Simulation summary

* CsNaTcI$_{6}$ [P312]: r2SCAN+rVV10 in-plane (ab) electron effective mass 4.5 m0
* tetragonal lanthanum iron oxyarsenide: DFT (r2SCAN) in-plane (ab) electron effective mass 0.64 m0, effective electron mass in the c direction 3.4 m0
* Sr$_{2}$Mn$_{2}$O$_{5}$ [Ima2]: r2SCAN+U effective electron mass in the c direction 0.70 m0, electron effective mass along the b axis 2.5 m0, electron effective mass along the a axis 39 m0
* VCrGa [I4mm]: DFT (r2SCAN) in-plane (ab) electron effective mass 3.3 m0, effective electron mass in the c direction 7.8 m0
* CsRbMgPb [P2$_{1}$/m]: DFT (r2SCAN) electron effective mass along the b axis 0.12 m0, conduction-band effective mass at 5° from the a axis 0.14 m0, electron effective mass at 5° from the normal to the ab plane 0.21 m0
* Tl$_{2}$PdF$_{8}$ [C2/m]: DFT (r2SCAN) conduction-band effective mass at 17° from the a axis 0.47 m0, electron effective mass along the b axis 0.50 m0, electron effective mass at 17° from the normal to the ab plane 0.59 m0
* C$_{10}$H$_{14}$N$_{2}$O$_{4}$ [P-1]: r2SCAN+rVV10 m$_{e}$* at 6° from b 0.77 m0, electron effective mass at 2° from the normal to the ab plane 12 m0, conduction-band effective mass at 13° from the a axis 18 m0
* Li$_{5}$PuO$_{5}$ [C2/m]: DFT (r2SCAN) conduction-band effective mass at 6° from the a axis 20 m0
* Ag$_{4}$HfSe$_{4}$ [I-42m]: r2SCAN+rVV10 in-plane (ab) electron effective mass 0.27 m0, effective electron mass in the c direction 0.32 m0
* Ra$_{3}$Cu$_{2}$H$_{8}$ [R-3m]: DFT (r2SCAN) in-plane (ab) electron effective mass 0.67 m0, effective electron mass in the c direction 0.42 m0
* Rb2K2ZnSb2 [R-3m]: r2SCAN+rVV10 in-plane (ab) electron effective mass 0.28 m0, effective electron mass in the c direction 0.23 m0
* HgCdTe2 [P3m1]: r2SCAN+rVV10 in-plane (ab) electron effective mass 0.032 m0, effective electron mass in the c direction 0.043 m0
* KTlCu$_{2}$Cl$_{4}$ [I222]: r2SCAN+rVV10 effective electron mass in the c direction 2.1 m0, electron effective mass along the b axis 2.8 m0, electron effective mass along the a axis 3.2 m0
* Cu$_{2}$CrSe$_{4}$ [P-42m]: r2SCAN+rVV10 in-plane (ab) electron effective mass 3.3 m0, effective electron mass in the c direction 1.5 m0
* SrMg$_{2}$Sn$_{2}$O$_{7}$ [I4/mmm]: DFT (r2SCAN) in-plane (ab) electron effective mass 0.30 m0, effective electron mass in the c direction 0.42 m0
* Rb2AgAuCl6 [I4/mmm]: r2SCAN+rVV10 in-plane (ab) electron effective mass 0.23 m0
* K$_{2}$ZrSe$_{3}$ [Cmcm]: r2SCAN+rVV10 effective electron mass in the c direction 0.27 m0, electron effective mass along the a axis 2.0 m0, electron effective mass along the b axis 5.4 m0
* CuS$_{2}$O$_{7}$ [P-1]: DFT (r2SCAN) effective mass m$_{n}$* for electrons 4° away from [11−1] 40 m0
* Fr$_{2}$PdBr$_{5}$ [P4/mmm]: r2SCAN+rVV10 in-plane (ab) electron effective mass 4.0 m0, effective electron mass in the c direction 0.043 m0
* calcium gallium sulfide [Fddd]: DFT (r2SCAN) effective electron mass in the c direction 0.50 m0, electron effective mass along the a axis 0.67 m0, electron effective mass along the b axis 1.6 m0
* K3NaPu2O6 [C2/m]: DFT (r2SCAN) electron effective mass along the a axis 4.7 m0
* KIn4I5 [I4/m]: r2SCAN+rVV10 in-plane (ab) electron effective mass 0.44 m0, effective electron mass in the c direction 0.28 m0
* Na$_{3}$Bi$_{2}$CrSe$_{6}$ [C2/m]: r2SCAN+rVV10 effective mass m$_{n}$* for electrons 10° away from [101] 0.92 m0, electron effective mass along the b axis 1.3 m0, effective mass m$_{n}$* for electrons 12° away from [10−1] 1.9 m0
* KGaPu$_{2}$Cl$_{8}$ [P2/m]: r2SCAN+rVV10 m$_{e}$* (⊥ ab) 9.6 m0, electron effective mass along the b axis 12 m0